Calculated properties

According to r2SCAN+D3(BJ), La3Al15Hf5O37 (Cc) (remark: doubtful: the cell isn't fully relaxed) has a conventional cell volume of 2617 Å³ and a number of atoms in the cell of 240.